Calculated properties

When mobile electrons in SrP2 [P2_1/c] is calculated with HSE06 + SOC, the Seebeck coefficient at 900 K and a carrier concentration of 1e+18 cm⁻³ is -614 μV/K, the Seebeck coefficient at 900 K and a carrier concentration of 1e+19 cm⁻³ is -418 μV/K, the Seebeck coefficient at 900 K and a carrier concentration of 1e+20 cm⁻³ is -236 μV/K and the Seebeck coefficient at 900 K and a carrier concentration of 1e+21 cm⁻³ is -114 μV/K. When electrons in GaGeSe [R-3m] is calculated with r2SCAN + SOC (remark: The undoped crystal's own electrons and holes change the coefficient by 10 μV/K or more up to 10¹⁸ per cm³ at 900 K, and the second set's often at heavier doping and lower temperature too. Those values hang on the gap, and on giving electrons and holes the same relaxation time. r2SCAN usually makes a gap too narrow. HSE06 gives these bands a gap of 0.98 eV), the Seebeck coefficient at 900 K and a carrier concentration of 1e+18 cm⁻³ is -358 μV/K, the Seebeck coefficient at 900 K and a carrier concentration of 1e+19 cm⁻³ is -239 μV/K and the Seebeck coefficient at 900 K and a carrier concentration of 1e+20 cm⁻³ is -168 μV/K. When mobile electrons in Cd2OSe [I-42d] is calculated with r2SCAN + SOC (remark: The undoped crystal's own electrons and holes change the coefficient by 10 μV/K or more up to 10¹⁸ per cm³ at 600 K and up to 10¹⁹ at 900 K, and the second set's often at heavier doping and lower temperature too. Those values hang on the gap, and on giving electrons and holes the same relaxation time. r2SCAN usually makes a gap too narrow. HSE06 gives these bands a gap of 0.81 eV), the Seebeck coefficient at 900 K and a carrier concentration of 1e+18 cm⁻³ is -148 μV/K and the Seebeck coefficient at 900 K and a carrier concentration of 1e+19 cm⁻³ is -134 μV/K. When p-type carriers in HoBi [Fm-3m] is calculated with hybrid DFT (HSE06), the Seebeck coefficient at 900 K and a carrier concentration of 1e+18 cm⁻³ is -14 μV/K, the Seebeck coefficient at 900 K and a carrier concentration of 1e+19 cm⁻³ is -13 μV/K, the Seebeck coefficient at 900 K and a carrier concentration of 1e+20 cm⁻³ is -12 μV/K and the Seebeck coefficient at 900 K and a carrier concentration of 1e+21 cm⁻³ is 13 μV/K. We ran r2SCAN + SOC on mobile electrons in Na2S2O7 [P-1] and found that its Seebeck coefficient at 900 K and a carrier concentration of 1e+18 cm⁻³ is -566 μV/K, its Seebeck coefficient at 900 K and a carrier concentration of 1e+19 cm⁻³ is -369 μV/K and its Seebeck coefficient at 900 K and a carrier concentration of 1e+20 cm⁻³ is -182 μV/K. We ran r2SCAN + SOC on p-type carriers in AuAsO4 [C2/c] and found that its Seebeck coefficient at 900 K and a carrier concentration of 1e+18 cm⁻³ is 827 μV/K, its Seebeck coefficient at 900 K and a carrier concentration of 1e+19 cm⁻³ is 628 μV/K, its Seebeck coefficient at 900 K and a carrier concentration of 1e+20 cm⁻³ is 430 μV/K and its Seebeck coefficient at 900 K and a carrier concentration of 1e+21 cm⁻³ is 231 μV/K.